{"compound": "In₂NAs", "space_group": "R3m, rhombohedral", "method": "GGA-PBEsol", "conventional cell volume (hexagonal axes, Z = 6) [Å³]": 509.6, "volume per atom [Å³]": 21.23}
{"compound": "AlGa₂In₂P₅", "space_group": "I-4m2, tetragonal", "method": "rev-vdW-DF2", "conventional cell volume [Å³]": 459.1, "number of formula units Z": 2}
{"compound": "TaNbSe", "space_group": "P4/nmm", "method": "r²SCAN", "conventional cell volume (6 atoms) [Å³]": 116.6, "volume per atom [Å³]": 19.44}
{"compound": "MnO(OH)", "space_group": "Pnma", "method": "r2SCAN+U", "conventional cell volume [Å³]": 141.6, "number of atoms in the cell": 16, "volume per atom [Å³]": 8.850}